Calculated properties

Q: What does DFT (PBE) give for CaZn5O6 in Cm?
A: The cell volume V is 316.9 Å³ and the number of formula units Z is 2.

Q: What does DFT (PBEsol) give for Cd4Sb2Se in I4/mmm?
A: The cell volume V is 397.2 Å³ and the number of atoms in the cell is 14.

Q: What does DFT-LDA give for L12 TaRh3?
A: The cell volume V (4 atoms) is 55.72 Å³ and the volume per atom is 13.93 Å³.

Task: estimate the PET-OMat-S (machine-learned potential) result for PtRhAl2 in I4/mmm.
Answer: cell volume V 112.8 Å³ and number of formula units Z 2